First-principles data

Q: What does r2SCAN+rVV10 give for Cr4TiTe8 (space group P-3m1)?
A: The E_form is -0.53 eV atom⁻¹.

Q: What does PBEsol give for Ba4H4IBr3 (space group #107)?
A: The E_form is -1.51 eV atom⁻¹.

Q: What does TM give for GaTa2C (space group #166)?
A: The E_form is -0.52 eV atom⁻¹.

Q: What does r2SCAN give for NiCo2Rh (space group #139)?
A: The E_form is -0.02 eV atom⁻¹.

Q: What does SCAN give for VAl3O6 (space group #146)?
A: The E_form is -3.16 eV atom⁻¹.

Task: estimate the r2SCAN result for Ag2IrF6 (space group C2/m).
Answer: E_form -1.49 eV atom⁻¹

Q: What does r2SCAN give for GaMg2BaSi (space group #107)?
A: The E_form is -0.40 eV atom⁻¹.

Q: What does r2SCAN+rVV10 give for Cd5MgSe4Te2 (space group P3m1)?
A: The E_form is -0.75 eV atom⁻¹.

Q: What does r2SCAN give for AgRhP2O8 (space group #2)?
A: The E_form is -1.58 eV atom⁻¹.

Q: What does LDA give for ordered Zr0.25Ti0.75Se2 (space group #166)?
A: The E_form is -1.17 eV atom⁻¹.

Task: estimate the r2SCAN result for Cu3NiTe4 (space group P-43m).
Answer: E_form -0.06 eV atom⁻¹

Q: What does PBEsol give for Pb3CdSSeTe2 (space group #69)?
A: The E_form is -0.39 eV atom⁻¹.

Task: estimate the r2SCAN result for a substitutionally disordered alloy of Zr5Pt1.5Sb1.5 (space group #193).
Answer: E_form -0.82 eV atom⁻¹

Q: What does PBEsol give for Co2Mn (space group #69)?
A: The E_form is 0.15 eV atom⁻¹.

Task: estimate the r2SCAN result for V6RuGa (space group Pm-3).
Answer: E_form -0.28 eV atom⁻¹

Task: estimate the r2SCAN result for V2Fe3Zn (space group P4/mmm).
Answer: E_form -0.01 eV atom⁻¹